NaCl-type barium monoselenide | MACE-MPA-0+D3(BJ) (machine-learned potential) | conventional cell volume: 287.5 Å³ | number of formula units Z: 4
SrAgSb (P63/mmc) | r2SCAN | cell volume V (6 atoms): 171.8 Å³
orthorhombic Cr₄C₃N (Pmm2) | r2SCAN | cell volume: 64.72 Å³ | number of atoms in the cell: 8
cubic Rb₂AgRhI₆ (rubidium silver rhodium iodide) (Fm3̄m) | r2SCAN+rVV10 | conventional cell volume (Z = 4): 1438 Å³
tetragonal strontium hydride bromide (P4/nmm) | r2SCAN | cell volume (6 atoms): 130.8 Å³ | volume per atom: 21.80 Å³
Ni6AuGe (P4/mmm) | r2SCAN | cell volume (Z = 1): 93.44 Å³
zinc-blende AlP (F-43m) | PBE+D3(BJ) | unit cell volume (Z = 4): 162.5 Å³
rhombohedral carbonyl sulphide (R3m) | LDA | unit cell volume (hexagonal axes, Z = 3): 160.1 Å³
UCo6Ge6 (P6/mmm) | HSE06 (remark: doubtful) | unit cell volume (13 atoms): 172.4 Å³
monoclinic Cd₂PbSeS₂ (Cm) | r2SCAN | unit cell volume: 351.8 Å³ | number of atoms in the cell: 12 | volume per atom: 29.32 Å³
tetragonal RbCs₃N₆Br₂ (P4) | LDA | volume of the conventional unit cell: 290.7 Å³ | number of formula units Z: 1 | volume per atom: 24.23 Å³
trigonal ZnPbSnSe₃ (zinc lead tin selenide) (P3m1) | PBEsol | volume of the unit cell (6 atoms): 145.0 Å³ | volume per atom: 24.16 Å³
cubic intermetallic AgAlSn (F4̄3m) | r2SCAN+rVV10 | unit cell volume: 259.3 Å³ | number of formula units Z: 4
tetragonal AgMg₂GaO₄ (silver magnesium gallium oxide) (I4̄2m) | r2SCAN | unit-cell volume: 202.0 Å³ | number of formula units Z: 2
tetragonal Y₈Sn₅Sb (yttrium tin antimonide) (I4̄) | r2SCAN | unit-cell volume: 800.0 Å³ | number of formula units Z: 2
monoclinic SrMo₂O₄ (strontium molybdenum oxide) (P2₁/m) | r2SCAN | volume of the unit cell (28 atoms): 428.1 Å³